C4H8ClN5 in P-1 was studied in r²SCAN+rVV10, where its main component Vzz of the EFG tensor at Cl equals 3.43 ×10²¹ V/m², its quadrupole asymmetry parameter for chlorine equals 0.54, its absolute value of eQV_zz/h at the chlorine nucleus equals 6.77 MHz and its highest zero-field quadrupole resonance frequency of the Cl nuclei equals 3.55 MHz.

Within r2SCAN, MgFeAs in P4/nmm is found to have a main component Vzz of the EFG tensor at As of 1.67 ×10²¹ V/m², a quadrupole asymmetry parameter for arsenic of 0.00, an absolute value of eQV_zz/h at the arsenic nucleus of 12.6 MHz and a highest zero-field quadrupole resonance frequency of the As nuclei of 6.29 MHz.

Within r²SCAN+U, CaCu2GaF8 in C2/m is found to have a main component Vzz of the EFG tensor at Ca of 4.93 ×10²¹ V/m², a quadrupole asymmetry parameter for calcium of 0.43, an absolute value of eQV_zz/h at the calcium nucleus of 4.86 MHz, a highest zero-field quadrupole resonance frequency of the Ca nuclei of 1.02 MHz, a main component Vzz of the EFG tensor at Cu of 9.12 ×10²¹ V/m² and a quadrupole asymmetry parameter for copper of 0.55.

Within r2SCAN, Na4IrSbO6 in C2 is found to have a main component Vzz of the EFG tensor at Sb of 5.62 ×10²¹ V/m², a quadrupole asymmetry parameter for antimony of 0.29, an absolute value of eQV_zz/h at the antimony nucleus of 73.8 MHz and a highest zero-field quadrupole resonance frequency of the Sb nuclei of 21.8 MHz.

Within r2SCAN, Li2Cu2PuSe4 in C2/m is found to have a main component Vzz of the EFG tensor at Li of 0.15 ×10²¹ V/m², a quadrupole asymmetry parameter for lithium of 0.05, an absolute value of eQV_zz/h at the lithium nucleus of 0.144 MHz, a highest zero-field quadrupole resonance frequency of the Li nuclei of 0.072 MHz, a main component Vzz of the EFG tensor at Cu of -1.12 ×10²¹ V/m² and a quadrupole asymmetry parameter for copper of 0.87.

CaBiFe2O6 in I4mm was studied in r²SCAN+U, where its main component Vzz of the EFG tensor at Ca equals 1.43 ×10²¹ V/m², its quadrupole asymmetry parameter for calcium equals 0.00, its absolute value of eQV_zz/h at the calcium nucleus equals 1.41 MHz, its highest zero-field quadrupole resonance frequency of the Ca nuclei equals 0.303 MHz, its main component Vzz of the EFG tensor at Bi equals -28.1 ×10²¹ V/m² and its quadrupole asymmetry parameter for bismuth equals 0.00.

Bi2ScO4F in P4/mmm was studied in r2SCAN, where its main component Vzz of the EFG tensor at F equals -0.22 ×10²¹ V/m² and its quadrupole asymmetry parameter for fluorine equals 0.00.

Within r2SCAN, Ca3Pd4Si2 in C2/m is found to have a main component Vzz of the EFG tensor at Si of 2.17 ×10²¹ V/m² and a quadrupole asymmetry parameter for silicon of 0.36.

Within r2SCAN, HfZrIn in I4mm is found to have a main component Vzz of the EFG tensor at Hf of 8.89 ×10²¹ V/m², a quadrupole asymmetry parameter for hafnium of 0.00, an absolute value of eQV_zz/h at the hafnium nucleus of 724 MHz, a highest zero-field quadrupole resonance frequency of the Hf nuclei of 155 MHz, a main component Vzz of the EFG tensor at Zr of 3.32 ×10²¹ V/m² and a quadrupole asymmetry parameter for zirconium of 0.00.

Y3ZrO in Pm-3m was studied in r2SCAN, where its main component Vzz of the EFG tensor at Y equals -5.62 ×10²¹ V/m², its quadrupole asymmetry parameter for yttrium equals 0.00, its main component Vzz of the EFG tensor at Zr equals 0.16 ×10²¹ V/m², its quadrupole asymmetry parameter for zirconium equals 0.00, its absolute value of eQV_zz/h at the zirconium nucleus equals 0.700 MHz and its highest zero-field quadrupole resonance frequency of the Zr nuclei equals 0.210 MHz.

Within r2SCAN, SrPd9Pt3 in C2/m is found to have a main component Vzz of the EFG tensor at Sr of 0.85 ×10²¹ V/m², a quadrupole asymmetry parameter for strontium of 0.11, an absolute value of eQV_zz/h at the strontium nucleus of 6.30 MHz and a highest zero-field quadrupole resonance frequency of the Sr nuclei of 1.05 MHz.

Within r2SCAN, K2UZrS4 in P2/m is found to have a main component Vzz of the EFG tensor at Zr of -1.74 ×10²¹ V/m², a quadrupole asymmetry parameter for zirconium of 0.79, an absolute value of eQV_zz/h at the zirconium nucleus of 7.39 MHz and a highest zero-field quadrupole resonance frequency of the Zr nuclei of 2.02 MHz.

NaAt·2H2O in P-1 was studied in r²SCAN+rVV10, where its main component Vzz of the EFG tensor at Na equals -0.86 ×10²¹ V/m², its quadrupole asymmetry parameter for sodium equals 0.19, its absolute value of eQV_zz/h at the sodium nucleus equals 2.17 MHz, its highest zero-field quadrupole resonance frequency of the Na nuclei equals 1.09 MHz, its main component Vzz of the EFG tensor at At equals 8.31 ×10²¹ V/m² and its quadrupole asymmetry parameter for astatine equals 0.71.

BaZrSi3O9 in P-6c2 was studied in r2SCAN, where its main component Vzz of the EFG tensor at Ba equals 13.8 ×10²¹ V/m², its quadrupole asymmetry parameter for barium equals 0.00, its absolute value of eQV_zz/h at the barium nucleus equals 78.5 MHz, its highest zero-field quadrupole resonance frequency of the Ba nuclei equals 39.3 MHz, its main component Vzz of the EFG tensor at Zr equals 0.074 ×10²¹ V/m² and its quadrupole asymmetry parameter for zirconium equals 0.00.

Within r2SCAN, Cs2CdSn in Cmcm is found to have a main component Vzz of the EFG tensor at Sn of -4.63 ×10²¹ V/m² and a quadrupole asymmetry parameter for tin of 0.83.

Within r²SCAN+rVV10, RbTl3U2Se6 in C2/m is found to have a main component Vzz of the EFG tensor at Rb of 5.68 ×10²¹ V/m², a quadrupole asymmetry parameter for rubidium of 0.87, an absolute value of eQV_zz/h at the rubidium nucleus of 18.3 MHz and a highest zero-field quadrupole resonance frequency of the Rb nuclei of 10.3 MHz.

Within r2SCAN, Rb3TlF6 in I4/mmm is found to have a main component Vzz of the EFG tensor at Tl of 17.0 ×10²¹ V/m² and a quadrupole asymmetry parameter for thallium of 0.00.

Within r2SCAN, Zr4Pt2O in I4/mmm is found to have a main component Vzz of the EFG tensor at O of 3.07 ×10²¹ V/m², a quadrupole asymmetry parameter for oxygen of 0.00, an absolute value of eQV_zz/h at the oxygen nucleus of 1.90 MHz and a highest zero-field quadrupole resonance frequency of the O nuclei of 0.571 MHz.

Sc4Pd3Ga in R-3m was studied in r2SCAN, where its main component Vzz of the EFG tensor at Ga equals -1.43 ×10²¹ V/m², its quadrupole asymmetry parameter for gallium equals 0.00, its absolute value of eQV_zz/h at the gallium nucleus equals 5.91 MHz and its highest zero-field quadrupole resonance frequency of the Ga nuclei equals 2.95 MHz.

Within r2SCAN, Ca2Rh4Ge3Sb in P-4m2 is found to have a main component Vzz of the EFG tensor at Ca of 0.82 ×10²¹ V/m², a quadrupole asymmetry parameter for calcium of 0.18, an absolute value of eQV_zz/h at the calcium nucleus of 0.805 MHz, a highest zero-field quadrupole resonance frequency of the Ca nuclei of 0.172 MHz, a main component Vzz of the EFG tensor at Sb of -17.3 ×10²¹ V/m² and a quadrupole asymmetry parameter for antimony of 0.00.

double perovskite Ba2YReO6 was studied in r2SCAN, where its main component Vzz of the EFG tensor at Ba equals 0.00 ×10²¹ V/m², its main component Vzz of the EFG tensor at Y equals 0.00 ×10²¹ V/m², its main component Vzz of the EFG tensor at Re equals 0.00 ×10²¹ V/m², its main component Vzz of the EFG tensor at O equals 2.27 ×10²¹ V/m², its quadrupole asymmetry parameter for oxygen equals 0.00 and its absolute value of eQV_zz/h at the oxygen nucleus equals 1.41 MHz.

Within r2SCAN, Ca2GaGe2 in P4/mbm is found to have a main component Vzz of the EFG tensor at Ca of 1.46 ×10²¹ V/m², a quadrupole asymmetry parameter for calcium of 0.34, an absolute value of eQV_zz/h at the calcium nucleus of 1.44 MHz, a highest zero-field quadrupole resonance frequency of the Ca nuclei of 0.304 MHz, a main component Vzz of the EFG tensor at Ga of -2.97 ×10²¹ V/m² and a quadrupole asymmetry parameter for gallium of 0.00.

RbCuPuTe3 in Cmcm was studied in r²SCAN+rVV10, where its main component Vzz of the EFG tensor at Rb equals -0.89 ×10²¹ V/m², its quadrupole asymmetry parameter for rubidium equals 0.33, its absolute value of eQV_zz/h at the rubidium nucleus equals 2.89 MHz, its highest zero-field quadrupole resonance frequency of the Rb nuclei equals 1.47 MHz, its main component Vzz of the EFG tensor at Cu equals -0.098 ×10²¹ V/m² and its quadrupole asymmetry parameter for copper equals 0.89.

RhGa2Sn in Cmcm was studied in r2SCAN, where its main component Vzz of the EFG tensor at Rh equals -3.39 ×10²¹ V/m², its quadrupole asymmetry parameter for rhodium equals 0.83, its main component Vzz of the EFG tensor at Ga equals -1.79 ×10²¹ V/m², its quadrupole asymmetry parameter for gallium equals 0.42, its absolute value of eQV_zz/h at the gallium nucleus equals 7.39 MHz and its highest zero-field quadrupole resonance frequency of the Ga nuclei equals 3.80 MHz.

Within r²SCAN+rVV10, RbPdPSe4 in I4/mcm is found to have a main component Vzz of the EFG tensor at Rb of 2.42 ×10²¹ V/m², a quadrupole asymmetry parameter for rubidium of 0.00, an absolute value of eQV_zz/h at the rubidium nucleus of 7.83 MHz, a highest zero-field quadrupole resonance frequency of the Rb nuclei of 3.91 MHz, a main component Vzz of the EFG tensor at P of -1.13 ×10²¹ V/m² and a quadrupole asymmetry parameter for phosphorus of 0.00.

Within r²SCAN+rVV10, AgGa2Te4 in P-42m is found to have a main component Vzz of the EFG tensor at Ag of -4.00 ×10²¹ V/m², a quadrupole asymmetry parameter for silver of 0.00, a main component Vzz of the EFG tensor at Ga of 1.33 ×10²¹ V/m², a quadrupole asymmetry parameter for gallium of 0.37, an absolute value of eQV_zz/h at the gallium nucleus of 5.52 MHz and a highest zero-field quadrupole resonance frequency of the Ga nuclei of 2.82 MHz.

Within r²SCAN+U, MgNiO2 in I41/amd is found to have a main component Vzz of the EFG tensor at Mg of 0.069 ×10²¹ V/m², a quadrupole asymmetry parameter for magnesium of 0.00, an absolute value of eQV_zz/h at the magnesium nucleus of 0.333 MHz, a highest zero-field quadrupole resonance frequency of the Mg nuclei of 0.100 MHz, a main component Vzz of the EFG tensor at Ni of -0.21 ×10²¹ V/m² and a quadrupole asymmetry parameter for nickel of 0.03.

Mg4In5Al in P4/mmm was studied in r2SCAN, where its main component Vzz of the EFG tensor at Al equals -0.29 ×10²¹ V/m², its quadrupole asymmetry parameter for aluminum equals 0.00, its absolute value of eQV_zz/h at the aluminum nucleus equals 1.04 MHz and its highest zero-field quadrupole resonance frequency of the Al nuclei equals 0.313 MHz.

Ba3GaO in Pnma was studied in r²SCAN+rVV10, where its main component Vzz of the EFG tensor at Ga equals -1.79 ×10²¹ V/m², its quadrupole asymmetry parameter for gallium equals 0.25, its absolute value of eQV_zz/h at the gallium nucleus equals 7.38 MHz, its highest zero-field quadrupole resonance frequency of the Ga nuclei equals 3.73 MHz, its main component Vzz of the EFG tensor at O equals -0.31 ×10²¹ V/m² and its quadrupole asymmetry parameter for oxygen equals 0.58.

SrRhAgP in P4/nmm was studied in r2SCAN, where its main component Vzz of the EFG tensor at Ag equals 11.8 ×10²¹ V/m², its quadrupole asymmetry parameter for silver equals 0.00, its main component Vzz of the EFG tensor at P equals -2.83 ×10²¹ V/m² and its quadrupole asymmetry parameter for phosphorus equals 0.00.

Within r²SCAN+U, MnCrGeO6 in P42nm is found to have a main component Vzz of the EFG tensor at Mn of 1.43 ×10²¹ V/m², a quadrupole asymmetry parameter for manganese of 0.56, an absolute value of eQV_zz/h at the manganese nucleus of 11.4 MHz, a highest zero-field quadrupole resonance frequency of the Mn nuclei of 3.23 MHz, a main component Vzz of the EFG tensor at Cr of -9.50 ×10²¹ V/m² and a quadrupole asymmetry parameter for chromium of 0.22.

Within r²SCAN+rVV10, C5H5NO5S in P212121 is found to have a main component Vzz of the EFG tensor at N of 8.45 ×10²¹ V/m², a quadrupole asymmetry parameter for nitrogen of 0.96, an absolute value of eQV_zz/h at the nitrogen nucleus of 4.17 MHz, a highest zero-field quadrupole resonance frequency of the N nuclei of 4.13 MHz, a main component Vzz of the EFG tensor at S of 6.47 ×10²¹ V/m² and a quadrupole asymmetry parameter for sulfur of 0.73.